{"formula": "As₂CdSi₂", "sg": "P1, no. 1", "xc": "r²SCAN", "unit-cell volume [Å³]": 231.3, "number of formula units Z": 2}
{"formula": "SiS₂ (silicon(IV) sulfide)", "sg": "P2₁/c, no. 14", "xc": "LDA", "volume of the unit cell [Å³]": 258.3, "number of atoms in the cell": 12}
{"formula": "C₆H₆Br₂N₂O", "sg": "P1̄, no. 2", "xc": "r²SCAN+D3(BJ)", "volume of the unit cell [Å³]": 395.7, "number of formula units Z": 2}
{"formula": "In2GaAlO6", "sg": "P-6m2", "xc": "PBE", "volume of the conventional unit cell [Å³]": 116.3, "number of formula units Z": 1, "volume per atom [Å³]": 11.63}